{"compound": "Mn2Pd2Be", "space_group": "Immm, orthorhombic", "method": "r²SCAN", "net moment [μB per formula unit]": 0.00}
{"compound": "Ag8Cd16PtAl7O32", "space_group": "Cm", "method": "r²SCAN", "remark": "the magnetic order is undecided", "net magnetic moment per formula unit [μB]": 1.01}
{"compound": "TiNiO3", "space_group": "R3c", "method": "PBEsol", "remark": "not the ground state", "net moment [μB/formula unit]": 2.0}
{"compound": "Pt2GaSb", "space_group": "Pmmn, orthorhombic", "method": "r²SCAN", "total magnetic moment per formula unit [μB]": 0.00}
{"compound": "NaCoMnO4", "space_group": "Pmmn, orthorhombic", "method": "r²SCAN", "remark": "other calculations of this phase find no net moment", "net moment per formula unit [μB]": 3.00}
{"compound": "Ti2Nb2C3Cl2", "space_group": "R-3m", "method": "vdW-DF3-opt2", "total spin moment per formula unit [μB]": 0.00}
{"compound": "MgZn2NiO4", "space_group": "Cmmm, orthorhombic", "method": "PBEsol+U", "remark": "another spin order may be lower", "net magnetic moment per formula unit [μB]": 2.0}
{"compound": "YZr", "space_group": "Pbcm, orthorhombic", "method": "PBEsol", "total magnetic moment [μB/formula unit]": 0.00}
{"compound": "Ag3SbS4", "space_group": "Pmn2_1, orthorhombic", "method": "r²SCAN", "total magnetic moment [μB/formula unit]": 0.00}
{"compound": "tetragonal copper nitroprusside (FeCuC5N6O)", "method": "LAK", "remark": "other calculations of this phase find no net moment", "magnetic moment per formula unit [μB]": 1.00}
{"compound": "Mn2Pd3", "space_group": "I4/mmm, tetragonal", "method": "HSE06", "remark": "not the ground state", "magnetic moment [μB per formula unit]": 9.67}
{"compound": "MgZr", "space_group": "Pbcm, orthorhombic", "method": "r²SCAN", "magnetic moment per formula unit [μB]": 0.00}